{"compound": "C16H16BrNO4", "space_group": "Cc", "method": "r²SCAN+rVV10 shifted to the HSE06 gap", "RI (long-wavelength limit)": 1.76, "electronic contribution to the dielectric constant": 3.09, "n(589 nm)": 1.82, "long-wavelength Δn": 0.265, "birefringence value (Δn) at λ = 589 nm": 0.321, "Abbe no.": 16}
{"compound": "TlCs4F5", "space_group": "#79", "method": "r2SCAN meta-GGA", "mean net atomic charge of Cs from Bader analysis [e]": 0.89, "mean net atomic charge of Tl from Bader analysis [e]": 0.79, "mean net atomic charge of F from Bader analysis [e]": -0.87}